Computed values

With r2SCAN, we obtain for Al₂Ca₈Ge [Immm, orthorhombic] a (ρλ)_max (worst transport axis) of 91.3 ×10⁻¹⁶ Ω m² and a current spin polarization of 18 %.
Calculations on AlFe₄GaTi₂ [P4/mmm, tetragonal] with r2SCAN yield a plasma frequency ω_p of 2.50 eV, a r.m.s. Fermi speed of 2.16 ×10⁵ m/s, a product of resistivity and mean free path of 20.9 ×10⁻¹⁶ Ω m², a smallest principal plasma frequency of 1.51 eV, an ω_p,max of 2.87 eV and a product of resistivity and electron mean free path along the most favourable axis of 17.2 ×10⁻¹⁶ Ω m².
With HSE06 with spin–orbit coupling, we obtain for free holes in CsO₈P₂Sb [P3̄, trigonal] a maximum PF/τ at 300 K of 17 ×10¹⁰ W/(m K² s) and a maximum PF/τ at 600 K of 19 ×10¹⁰ W/(m K² s).
With r2SCAN, we obtain for In₉Ni₄Y₁₁ [Cmmm, orthorhombic] a g(E_F) of 0.52 per eV per atom.
With r2SCAN, we obtain for HfNiZn₁₁ [C2/m, monoclinic] an elastic stiffness constant C44 of 89.2 GPa, an elastic stiffness constant C55 of 69.0 GPa, an elastic stiffness constant C66 of 59.9 GPa, an elastic stiffness constant C15 of -2.6 GPa, an elastic stiffness constant C25 of 0.0 GPa and an elastic stiffness constant C35 of 3.2 GPa.
Calculations on ClHSeTl₂ [P2₁/m, monoclinic] with r2SCAN+rVV10 yield a calculated lowest direct bandgap including spin-orbit interaction of 1.57 eV.
With r2SCAN with spin–orbit coupling, we obtain for Hf5Co4Cu [P4/mmm] an orbital moment of Cu for c-axis magnetisation of 0.006 μ_B and a m_L(Cu) with spins along the a direction of 0.009 μ_B.
Calculations on an O₅Ru₂(201̄) slab [C2/c, monoclinic] (terminated by O (out of 5 O), with half a plane of Ru, 4 O (out of 5 O) and 2 Ru beneath) with r2SCAN yield an on-site magnetic moment μ of the outermost Ru atoms of 0.50 μ_B.
Calculations on Li2MgNpSe4 [P2/m] with r2SCAN yield a magnitude of the Np spin magnetic moment with spin-orbit coupling of 2.88 μ_B.
Calculations on F₈Rb₂Te [Imm2, orthorhombic] with r2SCAN yield an electron effective mass m_e* along the a direction of 1.2 m0, an electron mass parallel to the b-axis of 1.3 m0 and an electron effective mass along the c axis of 1.7 m0.
Calculations on Cu₂Ni₃Sc [P2₁3, cubic] with r2SCAN yield an incompressibility of 163 GPa.
Calculations on HHg₂Mg₃Rh₄ [I4/mmm, tetragonal] with r2SCAN yield a net magnetic moment μ of 0.00 μB/atom.
With HSE06+BSE, we obtain for GeHf₂O₈Si [I4̄m2, tetragonal] an E_B of the lowest-lying direct exciton of 0.666 eV, a reflectivity at 589 nm of 10.62 % and a real refractive index (589 nm) of 1.967.
With r2SCAN, we obtain for C₂Ca₂Mn₂N [C2/m, monoclinic] a Ca 3d projected DOS at the Fermi level (states/eV per Ca atom) of 0.090, a Mn 3d projected DOS at the Fermi level (states/eV per Mn atom) of 0.24, a C 2p projected DOS at the Fermi level (states/eV per C atom) of 0.10 and a N 2p projected DOS at the Fermi level (states/eV per N atom) of 0.028.
Calculations on Cs₃Ho₂ScTe₆ [C2/m, monoclinic] with r2SCAN+rVV10 yield an electron effective mass of 0.52 m0.
With r2SCAN, we obtain for IrTi₄Zn [C2/m, monoclinic] a g(E_F) of 0.72 per eV per atom.
With LDA, we obtain for Cd₅S₄Te₂Zn [P3m1, trigonal] (remark: doubtful: it includes the strain energy of another functional's geometry) a heat of formation of -0.52 eV/atom.
With r2SCAN, we obtain for Li3Pt4Ge [Im-3m] a net magnetic moment μ of 0.00 μB/atom.
With r2SCAN, we obtain for Cl₂Fe₂O₄Sr₃ [I4/mmm, tetragonal] a modulus of elasticity in shear of 44 GPa and a Young's modulus E of 110 GPa.
Calculations on SrMg₂Bi₂(0001)/Sb₂Te₃(0001) with r2SCAN+rVV10 with HSE06 band edges yield a valence band discontinuity ΔE_v (positive if higher in SrMg₂Bi₂) of 0.864 eV and a conduction band discontinuity ΔE_c (positive if higher in SrMg₂Bi₂) of 1.22 eV.
Calculations on C₁₂H₆N₄O₂Zn [Pc, monoclinic] with r2SCAN and r2SCAN+rVV10 yield a largest electro-optic tensor element r_ij of 1.28 pm/V, a max. electro-optic FOM (n³r) of 10.3 pm/V and a maximum n³r/ε with ε along the applied field of 2.55 pm/V.
Calculations on huntite-type neodymium gallium borate with r2SCAN (remark: 4f levels left out) yield a calculated bandgap of 5.43 eV.
Calculations on As₂Cu₂KLi₂ [R3̄m, rhombohedral] with r2SCAN yield an imaginary part of the dielectric constant due to interband transitions at 0.5 eV of 3.3, an imaginary part of the dielectric constant due to interband transitions at 0.75 eV of 15, an imaginary part of the dielectric constant due to interband transitions at 1 eV of 8.5, an imaginary part of the dielectric constant due to interband transitions at 1.25 eV of 1.7, an imaginary part of the dielectric constant due to interband transitions at 1.5 eV of 0.71 and an imaginary part of the dielectric constant due to interband transitions at 2 eV of 3.9.
Calculations on MoNb₃V [C2/m, monoclinic] with r2SCAN yield a d ln M/d ln V of 3.98 and a bulk modulus (K) of 174 GPa.
Calculations on Th(SO4)(OH)2 [Pnma] with r2SCAN yield an E above hull of 0.0 meV atom⁻¹, an atomisation energy per atom of 5.26 eV/atom, a ρ of 4.75 g/cm³ and a heat of formation with spin-orbit effects included of -2.202 eV/atom.
Calculations on AlAs/ZnSe on In0.25Ga0.75As(110) with HSE06 with spin–orbit coupling yield a valence band discontinuity ΔE_v (positive if higher in AlAs) of 0.517 eV, a calculated energy gap of AlAs of 1.92 eV and a calculated energy gap of ZnSe of 2.10 eV. Experimentally, the interface of AlAs with ZnSe has a valence band offset of 0.2 eV (in size, (001) face, Se-rich interface).
Calculations on AuI₆Na [P1̄, triclinic] with B1WC yield a volume per atom of 42.4 Å3/atom.
With r2SCAN, we obtain for AlV₂ [Cmcm, orthorhombic] a min. optical phonon freq. at Γ (imag. as negative) of 164.9 1/cm.
With r2SCAN+rVV10, we obtain for Se₃Sn₂TeY₆ [C2/m, monoclinic] a real relative permittivity (n² − k²) at 633 nm of 4.8 and an Im(ε) at 633 nm of 10.
Calculations on melilite-type Ge₂MnOS₆Sr₂ with r2SCAN yield a K/G of 2.26, a longitudinal acoustic velocity of 4.62 km/s, a shear wave velocity of 2.44 km/s, an average speed of sound of 2.73 km/s, a Debye temperature of 283 K and a κ_L,min of 0.64 W/(m·K).
Calculations on MoPd₈ [I4/mmm, tetragonal] (+1.5% biaxial strain parallel to (001), zero out-of-plane strain) with r2SCAN-L (remark: doubtful: the average over energy may be far from the value at the Fermi level itself, and can even change the other way) yield a DOS within ~0.2 eV of E_F of 0.897 states/eV per atom.
Calculations on WO₃(001)/B₆O(011̄2) with r2SCAN+rVV10 with HSE06 band edges yield a valence band discontinuity ΔE_v (positive if higher in WO₃) of -1.85 eV and a conduction band discontinuity ΔE_c (positive if higher in WO₃) of -2.99 eV.